* V3Mo (C2/m): HSE unit-cell volume (8 atoms) 109.0 Å³
* CaZn7Co15GaS32 (R3m): r²SCAN unit-cell volume (hexagonal axes, Z = 3) 2712 Å³
* Zr4CuPd3Al4 (P2/m): SevenNet-l3i5 (machine-learned potential) volume of the unit cell (Z = 1) 206.2 Å³, volume per atom 17.18 Å³
* Sr2ZnCuAs2 (P-6m2): GGA-PBEsol conventional cell volume (Z = 1) 135.0 Å³